As1 Na2 Sb1 Zn2 (P4mm) was studied in SevenNet-l3i5 (machine-learned potential), where its volume of the conventional unit cell (6 atoms) equals 137.9 Å³.

La2Pt2Sb (P4/mbm) was studied in r²SCAN, where its unit-cell volume (Z = 2) equals 247.8 Å³.

Within GGA-PBEsol, Mo3 Si4 Tb2 (P21/c) is found to have a unit cell volume of 293.0 Å³ and a number of atoms in the cell of 18.

Within vdW-DF-C09, Br4 Cu2 Li1 Tl1 (I222) is found to have a volume of the unit cell of 414.2 Å³, a number of atoms in the cell of 16 and a volume per atom of 25.89 Å³.

Within r2SCAN+U, Cu1 Mg1 O2 (Cmme) is found to have a conventional cell volume of 151.2 Å³ and a number of formula units Z of 4.

C15 NdPt2 was studied in rVV10, where its unit cell volume equals 490.6 Å³, its number of atoms in the cell equals 24 and its volume per atom equals 20.44 Å³.

Ca3 La1 Sn2 (P-3m1) was studied in PET-MAD-S 1.6 (machine-learned potential), where its cell volume equals 183.4 Å³, its number of formula units Z equals 1 and its volume per atom equals 30.57 Å³.

Within r²SCAN, Mg1 O1 (F-43m) is found to have a cell volume V (8 atoms) of 94.68 Å³ and a volume per atom of 11.83 Å³.